First-principles data

HSE12 run on ScAg2Ga in P4/mmm finished: conventional cell volume = 75.40 Å³, number of atoms in the cell = 4
r2SCAN meta-GGA run on Li8Fe3Pd9 in R-3m finished: cell volume V (hexagonal axes, Z = 3) = 817.2 Å³